Calculated properties

ZrSi$_2$O$_6$ (space group C2/c, monoclinic) (temperature: 300) was studied in Boltzmann equation in the hybrid HSE06, where its Tr(κ$_{ph}$)/3 at room temperature at the HSE06 level equals 3.33 W/mK, its lattice contribution to the thermal conductivity at room temperature, minimized over direction (Boltzmann equation, HSE06 hybrid functional) equals 3.16 W/mK, its highest-to-lowest directional ratio of lattice thermal conductivity κ$_l$ at room temperature obtained by solving the BTE with HSE06 equals 1.10, its HSE06 average phonon linewidth-to-frequency ratio at room temperature equals 2.3 % and its wave-like tunneling fraction of κ$_L$ at room temperature from the Boltzmann transport equation with HSE06 equals 15.36 %.